First-principles data

compound	symmetry	system	functional	remark	result
monoclinic HfO2	P21/c	C(O)–F(i)	hybrid DFT (HSE06)	the host may rearrange around C_O–F_i(-1); C_O–F_i can rearrange into a lower defect	trap level Et − Ev (0/−1) 3.42 eV; trap depth Ec − Et (0/−1) 2.26 eV; trap level Et − Ev (−1/−3) 3.75 eV; trap depth Ec − Et (−1/−3) 1.94 eV
monoclinic Ge2 K2 O7 Zr1	C2/c	Zr(Ge) center	DD-RSH-CAM	-	trap level Et − Ev (+2/+1) 0.71 eV; trap depth Ec − Et (+2/+1) 7.24 eV; trap level Et − Ev (+1/0) 2.50 eV; trap depth Ec − Et (+1/0) 5.45 eV; trap level Et − Ev (0/−2) 6.67 eV; trap depth Ec − Et (0/−2) 1.29 eV
monoclinic Ga1 O4 V1	C2/m	O(i) center	r2SCAN with HSE06 band edges	-	trap level Et − Ev (+2/+1) 0.98 eV; trap depth Ec − Et (+2/+1) 2.73 eV; trap level Et − Ev (+1/0) 1.60 eV; trap depth Ec − Et (+1/0) 2.11 eV; trap level Et − Ev (0/−2) 1.95 eV; trap depth Ec − Et (0/−2) 1.76 eV
orthorhombic Ca3 Mg1 O4	Cmmm	Va(O) center, Wyck. 4h, x/a = 0.26, y/b = 0, z/c = 0.5	r2SCAN with HSE06 band edges	further charges may be stable	trap level Et − Ev (+2/+1) 2.50 eV; trap depth Ec − Et (+2/+1) 3.12 eV; trap level Et − Ev (+1/0) 3.87 eV; trap depth Ec − Et (+1/0) 1.74 eV
Sr3Sc2O6	I4/mmm	Sr on Sc's site	DD-RSH-CAM	-	trap level Et − Ev (+1/−1) 1.80 eV; trap depth Ec − Et (+1/−1) 3.71 eV
monoclinic Ba3 Ca2 N6 Si2	C2/c	Ca(Ba) center, on the 4e position, fractional coordinates 0, 0.1, 0.25	r2SCAN with HSE06 band edges	-	trap level Et − Ev (+1/0) 0.20 eV; trap depth Ec − Et (+1/0) 2.43 eV
bismuthinite (Bi2S3)	Pnma	interstitial Bi	DD-RSH-CAM	-	trap level Et − Ev (+3/+1) 1.34 eV; trap depth Ec − Et (+3/+1) 0.59 eV
Cu2ZnSiTe2S2	C2	Te vacancy	r2SCAN with HSE06 band edges	-	trap level Et − Ev (+2/0) 0.27 eV; trap depth Ec − Et (+2/0) 1.51 eV
tetragonal Ga1 Ni2 Sb1 Ti2	I-42d	Ge(Sb) center	hybrid DFT (HSE06)	-	trap level Et − Ev (0/−1) 0.04 eV; trap depth Ec − Et (0/−1) 0.67 eV
monoclinic Cu2 Hg1 Se1 Si1 Te3	Cm	Va(Te) center, Wyckoff site 2a, x = 0.64, y = 0, z = 0.21	DD-RSH-CAM	-	trap level Et − Ev (0/−1) 0.65 eV; trap depth Ec − Et (0/−1) 0.24 eV
monoclinic Ag2 Al2 Se1 Te3	C2	Si(Al) center	r2SCAN+rVV10 with HSE06 band edges	further charges may be stable	trap level Et − Ev (+1/−1) 1.50 eV; trap depth Ec − Et (+1/−1) 0.57 eV
wurtzite ZnO	P63mc	C on Zn's site	hybrid DFT (HSE06)	further charges may be stable	trap level Et − Ev (+2/+1) 2.40 eV; trap depth Ec − Et (+2/+1) 0.13 eV; trap depth Ec − Et (+1/0) 0.03 eV
amorphous Al2O3	-	P on Al's site, mean over sites	DFT (r2SCAN)	the same calculation in HSE06 failed its lab check; a learned potential made the glass	trap level Et − Ev (+2/+1) 3.02 eV; trap level Et − Ev (+1/0) 1.50 eV; trap level Et − Ev (0/−1) 4.32 eV; trap level Et − Ev (+2/0) 2.26 eV
monoclinic Cu2 Ge1 Hg1 S2 Se2	C2	Va(Hg) center	r2SCAN with HSE06 band edges	-	trap level Et − Ev (0/−1) 0.02 eV; trap depth Ec − Et (0/−1) 0.74 eV; trap level Et − Ev (−1/−2) 0.09 eV; trap depth Ec − Et (−1/−2) 0.67 eV
gamma-GaSe	R3m	Sb on Se's site, site 3a at 0 0 0.29	r2SCAN+rVV10 with HSE06 band edges	-	trap level Et − Ev (0/−1) 0.14 eV; trap depth Ec − Et (0/−1) 1.70 eV
trigonal O2 S1 Se1 Sr2 Zn2	P3m1	H(i) center	r2SCAN with HSE06 band edges	-	trap level Et − Ev (+1/−1) 2.30 eV; trap depth Ec − Et (+1/−1) 0.80 eV
HfS2	P63/mmc	Hf vacancy	r2SCAN+rVV10 with HSE06 band edges	-	trap level Et − Ev (+2/0) 0.30 eV; trap depth Ec − Et (+2/0) 1.58 eV; trap level Et − Ev (0/−2) 1.27 eV; trap depth Ec − Et (0/−2) 0.61 eV
orthorhombic Ba2 Ca1 F6	Immm	Va(F) center, Wyck. 4h, x/a = 0, y/b = 0.28, z/c = 0.5	DD-RSH-CAM	further charges may be stable	trap level Et − Ev (+1/0) 10.15 eV; trap depth Ec − Et (+1/0) 2.20 eV; trap level Et − Ev (0/−1) 11.08 eV; trap depth Ec − Et (0/−1) 1.27 eV
beta-Ga2O3	-	Hf(Ga)–O(i)	hybrid DFT (HSE06)	-	trap level Et − Ev (+2/+1) 0.89 eV; trap depth Ec − Et (+2/+1) 3.30 eV; trap level Et − Ev (+1/−1) 2.43 eV; trap depth Ec − Et (+1/−1) 1.75 eV
triclinic Li2 O7 W2	P-1	N(O) center, 2i site at (0.05, 0.11, 0.63)	hybrid DFT (HSE06)	-	trap level Et − Ev (+3/+2) 0.62 eV; trap depth Ec − Et (+3/+2) 4.50 eV; trap level Et − Ev (+2/+1) 1.34 eV; trap depth Ec − Et (+2/+1) 3.77 eV; trap level Et − Ev (+1/0) 1.74 eV; trap depth Ec − Et (+1/0) 3.37 eV
monoclinic Ba5 Sn1 Te6	C2/m	Te(i) center	r2SCAN+rVV10 with HSE06 band edges	further charges may be stable	trap level Et − Ev (0/−2) 1.85 eV; trap depth Ec − Et (0/−2) 0.45 eV
Na2MgSi5O12 clinopyroxene	-	Li(Mg) center	r2SCAN with HSE06 band edges	-	trap level Et − Ev (0/−1) 2.20 eV; trap depth Ec − Et (0/−1) 4.80 eV
monoclinic O5 V2	C2/m	Ni(V) center	hybrid DFT (HSE06)	further charges may be stable	trap level Et − Ev (−1/−2) 2.36 eV; trap depth Ec − Et (−1/−2) 0.78 eV
zircon-type HfSiO4	-	P(Si)–Va(Hf)	PBE0	the host may rearrange around P_Si–v_Hf(+1); P_Si–v_Hf can rearrange into a lower defect	trap level Et − Ev (+1/−1) 1.82 eV
In4Se3	Pnnm	P on Se's site, site 4g at 0.35 0.1 0	r2SCAN+rVV10 with HSE06 band edges	-	trap level Et − Ev (0/−1) 0.01 eV; trap depth Ec − Et (0/−1) 0.59 eV
rutile SnO2	P42/mnm	B(Sn) center	r2SCAN with HSE06 band edges	-	trap level Et − Ev (+3/+2) 0.41 eV; trap depth Ec − Et (+3/+2) 2.43 eV; trap level Et − Ev (0/−1) 1.58 eV; trap depth Ec − Et (0/−1) 1.26 eV
rhombohedral Sb3 Sc1 Te6	R-3m	Va(Te) center, 6c position, (x, y, z) = (0, 0, 0.21)	r2SCAN+rVV10 with HSE06 band edges	further charges may be stable	trap level Et − Ev (+2/0) 0.57 eV; trap depth Ec − Et (+2/0) 0.41 eV
1T-ZrS2	-	Nd(Zr) center	r2SCAN+rVV10 with HSE06 band edges	4f levels left out	trap level Et − Ev (+3/−1) 0.26 eV; trap depth Ec − Et (+3/−1) 1.42 eV
hexagonal Nb2 O9 Sr4	P63/m	La(Sr) center, 2b site (0, 0, 0)	r2SCAN with HSE06 band edges	further charges may be stable	trap level Et − Ev (+1/0) 4.32 eV; trap depth Ec − Et (+1/0) 1.10 eV
orthorhombic Bi2 Cu1 K1 S4	Cmc21	Tb(Bi) center, Wyckoff site 4a, x = 0, y = 0.35, z = 0.21	r2SCAN with HSE06 band edges	4f levels left out	trap level Et − Ev (+1/0) 0.09 eV; trap depth Ec − Et (+1/0) 1.41 eV
cubic Bi4 Cu3 La3	I-43d	Zr(La) center	DD-RSH-CAM	-	trap level Et − Ev (+1/0) 0.30 eV; trap depth Ec − Et (+1/0) 0.00 eV
trigonal Cu2 In1 O4 Sc1	P-3m1	H(i) center	hybrid DFT (HSE06)	-	trap level Et − Ev (+1/0) 1.45 eV; trap depth Ec − Et (+1/0) 0.66 eV